Calculations on a Eu-for-Bi substitution in V2Bi4O11 (space group P-1, triclinic) (site 2i at 0.25 0.47 0.66) with r²SCAN with HSE06 band edges yield an E_ZPL (hole capture, initial charge -1) of 2.22 eV, a Franck-Condon shift d_FC for capture of a hole by a center of charge -1 of 0.51 eV, an average phonon energy for hole capture in charge state -1 of 55 meV, a HR factor S, lower limit (h⁺ capture, charge state -1) of 9.3, a crossing-point barrier for nonradiative multiphonon hole capture by the center in charge state -1 of 1.42 eV and a PL band maximum ħω_max for radiative capture of a VBM hole in charge state -1 of 1.71 eV. Calculations on a native Zn interstitial in ZnNaP (space group P4/nmm, tetragonal) with r²SCAN with HSE06 band edges (remark: further charges may be stable) yield an E_ZPL (hole capture, initial charge 0) of 0.92 eV, a Franck-Condon shift d_FC for capture of a hole by a center of charge 0 of 0.26 eV, an average phonon energy for hole capture in charge state 0 of 27 meV, a HR factor S, lower limit (h⁺ capture, charge state 0) of 9.3, a crossing-point barrier for nonradiative multiphonon hole capture by the center in charge state 0 of 0.43 eV and a PL band maximum ħω_max for radiative capture of a VBM hole in charge state 0 of 0.66 eV. Calculations on a native N interstitial in sinoite (disilicon dinitride oxide) with hybrid DFT (HSE06) yield a ZPL energy for electron capture by the 0 charge state of 3.30 eV, a relaxation energy for electron capture in charge state 0 of 1.75 eV, a photoluminescence peak energy for radiative recombination of a conduction-band electron with the defect in charge state 0 of 1.54 eV and a free-to-bound emission linewidth at 300 K (electron capture in charge state 0) of 0.99 eV. With r²SCAN with HSE06 band edges, we obtain for Se on Cl's site in Na2Ca3B5O8(SO4)2(OH)2Cl (space group C2/c) a ZPL energy for electron capture by the 0 charge state of 4.28 eV, a relaxation energy for electron capture in charge state 0 of 1.20 eV, a mean phonon energy E_ph for capture of an electron by the 0 charge state of 95 meV, a lower bound on the HR factor for electron capture at charge 0 of 12.6, a classical nonradiative multiphonon (NMP) barrier for electron capture in charge state 0 of 1.97 eV and a photoluminescence peak energy for radiative recombination of a conduction-band electron with the defect in charge state 0 of 3.07 eV. Calculations on Ge vacancy in SnGeS3 (space group P21/c) with r²SCAN+rVV10 with HSE06 band edges (remark: further charges may be stable) yield an E_ZPL (hole capture, initial charge -1) of 1.11 eV, a Franck-Condon shift d_FC for capture of a hole by a center of charge -1 of 0.99 eV, an average phonon energy for hole capture in charge state -1 of 11 meV, a HR factor S, lower limit (h⁺ capture, charge state -1) of 88.9 and a crossing-point barrier for nonradiative multiphonon hole capture by the center in charge state -1 of 0.00 eV. With r²SCAN+rVV10 with HSE06 band edges, we obtain for a Cr-for-Mg substitution in CaAl2Si2-type Mg2BaAs2 (space group P-3m1, trigonal) an E_ZPL (hole capture, initial charge -1) of 1.04 eV, a Franck-Condon shift d_FC for capture of a hole by a center of charge -1 of 0.27 eV, an average phonon energy for hole capture in charge state -1 of 22 meV, a HR factor S, lower limit (h⁺ capture, charge state -1) of 12.2, a crossing-point barrier for nonradiative multiphonon hole capture by the center in charge state -1 of 0.57 eV and a PL band maximum ħω_max for radiative capture of a VBM hole in charge state -1 of 0.78 eV. With r²SCAN+rVV10 with HSE06 band edges, we obtain for a S vacancy defect in barium trisulfide (BaS3) (space group P2_12_12, orthorhombic) (site 4c at 0.19 0.21 0.59) (remark: The perfect crystal gains by a distortion that a defect or a carrier set off in another calculation, so it is probably unstable at 0 K, and these numbers are for the undistorted form) an E_ZPL (hole capture, initial charge -2) of 1.20 eV, a Franck-Condon shift d_FC for capture of a hole by a center of charge -2 of 0.46 eV, an average phonon energy for hole capture in charge state -2 of 25 meV, a crossing-point barrier for nonradiative multiphonon hole capture by the center in charge state -2 of 0.29 eV, a PL band maximum ħω_max for radiative capture of a VBM hole in charge state -2 of 0.73 eV and a PL band width W(300 K) for hole capture by the -2 state of 0.38 eV. With r²SCAN with HSE06 band edges, we obtain for a Nb-for-Th substitution in thorium oxyselenide (ThOSe) (space group P4/nmm, tetragonal) a ZPL energy for electron capture by the +1 charge state of 1.05 eV, a relaxation energy for electron capture in charge state +1 of 0.74 eV, a mean phonon energy E_ph for capture of an electron by the +1 charge state of 24 meV and a lower bound on the HR factor for electron capture at charge +1 of 30.6. With r²SCAN with HSE06 band edges, we obtain for the H interstitial in ordered Hf0.75Ti0.25O2 (space group P-1, triclinic) an E_ZPL (hole capture, initial charge 0) of 3.78 eV, a Franck-Condon shift d_FC for capture of a hole by a center of charge 0 of 0.93 eV, a PL band maximum ħω_max for radiative capture of a VBM hole in charge state 0 of 2.85 eV and a PL band width W(300 K) for hole capture by the 0 state of 0.65 eV. With r²SCAN with HSE06 band edges, we obtain for a Ti vacancy defect in TiSr2O3F2 (space group P4/nmm, tetragonal) an E_ZPL (hole capture, initial charge -3) of 2.13 eV and a Franck-Condon shift d_FC for capture of a hole by a center of charge -3 of 2.42 eV. Calculations on the Ru interstitial in molybdenite (molybdenum disulfide) (space group P6_3/mmc, hexagonal) with r²SCAN+rVV10 with HSE06 band edges (remark: further charges may be stable) yield an E_ZPL (hole capture, initial charge -1) of 0.81 eV, a Franck-Condon shift d_FC for capture of a hole by a center of charge -1 of 0.06 eV, a PL band maximum ħω_max for radiative capture of a VBM hole in charge state -1 of 0.75 eV and a PL band width W(300 K) for hole capture by the -1 state of 0.13 eV. Calculations on P vacancy in Sr3AlP3 (space group Cmce) (site 16g at 0.16 0.2 0.62) with r²SCAN+rVV10 with HSE06 band edges (remark: further charges may be stable) yield a ZPL energy for electron capture by the +2 charge state of 1.07 eV, a relaxation energy for electron capture in charge state +2 of 0.41 eV, a mean phonon energy E_ph for capture of an electron by the +2 charge state of 27 meV, a lower bound on the HR factor for electron capture at charge +2 of 14.9, a classical nonradiative multiphonon (NMP) barrier for electron capture in charge state +2 of 0.27 eV and a photoluminescence peak energy for radiative recombination of a conduction-band electron with the defect in charge state +2 of 0.66 eV. Calculations on Te on the Se site in ordered MgTe0.5Se0.5 (space group I-42d, tetragonal) with r²SCAN+rVV10 with HSE06 band edges yield a ZPL energy for electron capture by the +1 charge state of 3.05 eV, a relaxation energy for electron capture in charge state +1 of 0.39 eV, a mean phonon energy E_ph for capture of an electron by the +1 charge state of 26 meV, a lower bound on the HR factor for electron capture at charge +1 of 14.9, a classical nonradiative multiphonon (NMP) barrier for electron capture in charge state +1 of 4.49 eV and a photoluminescence peak energy for radiative recombination of a conduction-band electron with the defect in charge state +1 of 2.66 eV. Calculations on Al on Si's site in pyrochlore Sc2Si2O7 (space group Fd-3m) with r²SCAN with HSE06 band edges (remark: further charges may be stable) yield a ZPL energy for electron capture by the 0 charge state of 4.87 eV, a relaxation energy for electron capture in charge state 0 of 1.19 eV, a mean phonon energy E_ph for capture of an electron by the 0 charge state of 69 meV, a lower bound on the HR factor for electron capture at charge 0 of 17.2, a classical nonradiative multiphonon (NMP) barrier for electron capture in charge state 0 of 2.84 eV and a photoluminescence peak energy for radiative recombination of a conduction-band electron with the defect in charge state 0 of 3.68 eV. With r²SCAN with HSE06 band edges, we obtain for a Cl-for-O substitution in ZnY2O4 (space group C2/m, monoclinic) (site 4i at 0.3 0 0.93) an E_ZPL (hole capture, initial charge -1) of 2.39 eV, a Franck-Condon shift d_FC for capture of a hole by a center of charge -1 of 1.04 eV, an average phonon energy for hole capture in charge state -1 of 41 meV, a HR factor S, lower limit (h⁺ capture, charge state -1) of 25.5, a crossing-point barrier for nonradiative multiphonon hole capture by the center in charge state -1 of 0.43 eV and a PL band maximum ħω_max for radiative capture of a VBM hole in charge state -1 of 1.34 eV. With r²SCAN with HSE06 band edges, we obtain for Cl on S's site in LiAg2PS4 (space group I-42m) a ZPL energy for electron capture by the 0 charge state of 1.52 eV, a relaxation energy for electron capture in charge state 0 of 0.85 eV, a mean phonon energy E_ph for capture of an electron by the 0 charge state of 34 meV, a lower bound on the HR factor for electron capture at charge 0 of 24.6, a classical nonradiative multiphonon (NMP) barrier for electron capture in charge state 0 of 0.13 eV and a photoluminescence peak energy for radiative recombination of a conduction-band electron with the defect in charge state 0 of 0.68 eV. Calculations on interstitial Li in rutile HfO2 (space group P42/mnm) with r²SCAN with HSE06 band edges (remark: further charges may be stable) yield an E_ZPL (hole capture, initial charge 0) of 5.30 eV, a Franck-Condon shift d_FC for capture of a hole by a center of charge 0 of 0.82 eV, an average phonon energy for hole capture in charge state 0 of 74 meV, a HR factor S, lower limit (h⁺ capture, charge state 0) of 11.0, a crossing-point barrier for nonradiative multiphonon hole capture by the center in charge state 0 of 6.15 eV and a PL band maximum ħω_max for radiative capture of a VBM hole in charge state 0 of 4.48 eV. Calculations on a Nd-for-Ca substitution in In2CaF8 (space group C2/m, monoclinic) with r²SCAN with HSE06 band edges yield an E_ZPL (hole capture, initial charge 0) of 5.77 eV, a Franck-Condon shift d_FC for capture of a hole by a center of charge 0 of 2.17 eV, an average phonon energy for hole capture in charge state 0 of 44 meV, a HR factor S, lower limit (h⁺ capture, charge state 0) of 49.4, a crossing-point barrier for nonradiative multiphonon hole capture by the center in charge state 0 of 1.49 eV and a PL band maximum ħω_max for radiative capture of a VBM hole in charge state 0 of 3.60 eV. Calculations on Ni on As's site in Ag3AsS4 (space group Pmn21) with r²SCAN with HSE06 band edges yield an E_ZPL (hole capture, initial charge -1) of 0.93 eV, a Franck-Condon shift d_FC for capture of a hole by a center of charge -1 of 0.11 eV, a PL band maximum ħω_max for radiative capture of a VBM hole in charge state -1 of 0.81 eV and a PL band width W(300 K) for hole capture by the -1 state of 0.18 eV. With r²SCAN with HSE06 band edges, we obtain for N on O's site in RbZn(HSeO3)2Cl (space group P2/c) (site 4g at 0.25 0.45 0.12) a ZPL energy for electron capture by the 0 charge state of 4.27 eV, a relaxation energy for electron capture in charge state 0 of 1.25 eV, a mean phonon energy E_ph for capture of an electron by the 0 charge state of 102 meV, a classical nonradiative multiphonon (NMP) barrier for electron capture in charge state 0 of 1.83 eV, a photoluminescence peak energy for radiative recombination of a conduction-band electron with the defect in charge state 0 of 3.02 eV and a free-to-bound emission linewidth at 300 K (electron capture in charge state 0) of 0.86 eV. Calculations on a native Al interstitial in aluminum vanadate (AlVO4) (space group P-1, triclinic) with r²SCAN with HSE06 band edges yield a ZPL energy for electron capture by the +3 charge state of 2.97 eV, a relaxation energy for electron capture in charge state +3 of 1.12 eV, a mean phonon energy E_ph for capture of an electron by the +3 charge state of 54 meV, a classical nonradiative multiphonon (NMP) barrier for electron capture in charge state +3 of 0.76 eV, a photoluminescence peak energy for radiative recombination of a conduction-band electron with the defect in charge state +3 of 1.85 eV and a free-to-bound emission linewidth at 300 K (electron capture in charge state +3) of 0.66 eV. Calculations on Mg vacancy in K2Mg2AsP (space group P4mm) with r²SCAN+rVV10 with HSE06 band edges yield a ZPL energy for electron capture by the -1 charge state of 1.29 eV. Calculations on an O vacancy defect in ordered In1.5Ga0.5O3 (space group Ia-3, cubic) with r²SCAN with HSE06 band edges (remark: further charges may be stable) yield an E_ZPL (hole capture, initial charge +1) of 2.43 eV, a Franck-Condon shift d_FC for capture of a hole by a center of charge +1 of 0.75 eV, an average phonon energy for hole capture in charge state +1 of 42 meV, a HR factor S, lower limit (h⁺ capture, charge state +1) of 17.8, a crossing-point barrier for nonradiative multiphonon hole capture by the center in charge state +1 of 0.93 eV and a PL band maximum ħω_max for radiative capture of a VBM hole in charge state +1 of 1.67 eV. With r²SCAN+rVV10 with HSE06 band edges, we obtain for Se on the Cd site in ordered CdTe0.75Se0.25 (space group P-43m, cubic) an E_ZPL (hole capture, initial charge -2) of 1.20 eV, a Franck-Condon shift d_FC for capture of a hole by a center of charge -2 of 0.44 eV, an average phonon energy for hole capture in charge state -2 of 9 meV, a HR factor S, lower limit (h⁺ capture, charge state -2) of 48.0, a crossing-point barrier for nonradiative multiphonon hole capture by the center in charge state -2 of 0.33 eV and a PL band maximum ħω_max for radiative capture of a VBM hole in charge state -2 of 0.76 eV. With r²SCAN+rVV10 with HSE06 band edges, we obtain for a Te vacancy defect in ordered CuAlTe1.5S0.5 (space group C2, monoclinic) (site 2a at 0 0.73 0) (remark: further charges may be stable) an E_ZPL (hole capture, initial charge -1) of 1.15 eV, a Franck-Condon shift d_FC for capture of a hole by a center of charge -1 of 0.15 eV, a PL band maximum ħω_max for radiative capture of a VBM hole in charge state -1 of 1.00 eV and a PL band width W(300 K) for hole capture by the -1 state of 0.22 eV. With r²SCAN with HSE06 band edges, we obtain for a Mg-for-Al substitution in Rh2O3(II)-type alumina (remark: further charges may be stable) a ZPL energy for electron capture by the 0 charge state of 5.79 eV, a relaxation energy for electron capture in charge state 0 of 1.55 eV, a mean phonon energy E_ph for capture of an electron by the 0 charge state of 76 meV, a lower bound on the HR factor for electron capture at charge 0 of 20.3, a classical nonradiative multiphonon (NMP) barrier for electron capture in charge state 0 of 2.88 eV and a photoluminescence peak energy for radiative recombination of a conduction-band electron with the defect in charge state 0 of 4.23 eV. Calculations on a Cl-for-O substitution in Zr3Sr2O8 (space group C2/m, monoclinic) (site 4i at 0.4 0 0.55) with r²SCAN with HSE06 band edges (remark: further charges may be stable) yield an E_ZPL (hole capture, initial charge 0) of 4.71 eV, a Franck-Condon shift d_FC for capture of a hole by a center of charge 0 of 1.14 eV, an average phonon energy for hole capture in charge state 0 of 61 meV, a HR factor S, lower limit (h⁺ capture, charge state 0) of 18.8, a crossing-point barrier for nonradiative multiphonon hole capture by the center in charge state 0 of 2.79 eV and a PL band maximum ħω_max for radiative capture of a VBM hole in charge state 0 of 3.57 eV. With r²SCAN with HSE06 band edges, we obtain for a Ge vacancy defect in clinoenstatite-type magnesium metagermanate (remark: further charges may be stable) an E_ZPL (hole capture, initial charge -1) of 2.63 eV, a Franck-Condon shift d_FC for capture of a hole by a center of charge -1 of 1.59 eV, an average phonon energy for hole capture in charge state -1 of 43 meV, a HR factor S, lower limit (h⁺ capture, charge state -1) of 37.3, a crossing-point barrier for nonradiative multiphonon hole capture by the center in charge state -1 of 0.17 eV and a PL band maximum ħω_max for radiative capture of a VBM hole in charge state -1 of 1.03 eV. With r²SCAN with HSE06 band edges, we obtain for an O-for-P substitution in ordered Ga0.75Al0.25P (space group P-43m, cubic) an E_ZPL (hole capture, initial charge 0) of 1.25 eV and a PL band maximum ħω_max for radiative capture of a VBM hole in charge state 0 of 0.92 eV. With r²SCAN with HSE06 band edges, we obtain for the Pt interstitial in t-zirconia (remark: further charges may be stable) a ZPL energy for electron capture by the +4 charge state of 2.88 eV and a mean phonon energy E_ph for capture of an electron by the +4 charge state of 64 meV. Calculations on Mg on Sc's site in NH4ScAs2O7 (space group P21/c) with r²SCAN with HSE06 band edges (remark: further charges may be stable; The perfect crystal gains by a distortion that a defect or a carrier set off in another calculation, so it is probably unstable at 0 K, and these numbers are for the undistorted form) yield a ZPL energy for electron capture by the 0 charge state of 4.17 eV, a relaxation energy for electron capture in charge state 0 of 1.37 eV, a mean phonon energy E_ph for capture of an electron by the 0 charge state of 75 meV, a lower bound on the HR factor for electron capture at charge 0 of 18.4, a classical nonradiative multiphonon (NMP) barrier for electron capture in charge state 0 of 1.43 eV and a photoluminescence peak energy for radiative recombination of a conduction-band electron with the defect in charge state 0 of 2.80 eV. With r²SCAN+rVV10 with HSE06 band edges, we obtain for Te on the Cd site in ordered Cd0.5Zn0.5Te (space group Cm, monoclinic) (site 2a at 0 0 0) (remark: further charges may be stable) an E_ZPL (hole capture, initial charge -2) of 1.22 eV, a Franck-Condon shift d_FC for capture of a hole by a center of charge -2 of 0.28 eV, an average phonon energy for hole capture in charge state -2 of 12 meV, a crossing-point barrier for nonradiative multiphonon hole capture by the center in charge state -2 of 0.80 eV, a PL band maximum ħω_max for radiative capture of a VBM hole in charge state -2 of 0.94 eV and a PL band width W(300 K) for hole capture by the -2 state of 0.28 eV.